compound; symmetry; theory; calculated absorption onset relative to the band gap [eV]; direct-transition absorption onset at α = 10 × 10⁴ cm⁻¹ [eV]; direct absorption coefficient at 589 nm [per μm]; ideal solar cell efficiency η (thickness L = 0.5 μm, direct absorption) [%]
K2Ag2SnTe4; Fmm2; r2SCAN+rVV10 shifted to the HSE06 gap; 0.61; 2.03; 15; 18.3
LiAgIn2Se4; I-4; r2SCAN+rVV10 shifted to the HSE06 gap; 0.04; 2.85; 4.2; 25.3
RbCrTeO6; P312; r2SCAN shifted to the HSE06 gap; 0.07; 2.80; 0.00; 6.0
PdSiSe; Pca2_1; r2SCAN shifted to the HSE06 gap; 0.51; 1.22; 49; 7.0
BiCu5S4; Pmmn; r2SCAN shifted to the HSE06 gap+SOC; 0.16; 0.78; 38; 13.6
Ag3AuIn3O8; P-1; r2SCAN shifted to the HSE06 gap; 0.19; 1.63; 1.6; 26.6
Rb2NpI4Cl2; C2/m; r2SCAN+rVV10 shifted to the HSE06 gap; 0.25; 3.59; 0.00; 10.6
Li3RaAs2; C2/m; r2SCAN shifted to the HSE06 gap; 0.70; 2.25; 6.0; 14.2
Ba2YInSe5; Cmc2_1; r2SCAN+rVV10 shifted to the HSE06 gap; 0.13; 3.43; 0.47; 18.2
Rb2Np2ZrS6; C2/m; r2SCAN+rVV10 shifted to the HSE06 gap; 0.30; 1.58; 36; 24.1
Ba3Bi2O; Pbam; r2SCAN shifted to the HSE06 gap+SOC; 0.18; 1.34; 20; 9.6
Ag3OsBr2F6; C2/m; r2SCAN shifted to the HSE06 gap; 0.09; 2.36; 2.7; 19.5
RaIrF6; R-3; r2SCAN shifted to the HSE06 gap; 0.07; 5.42; 0.00; 4.7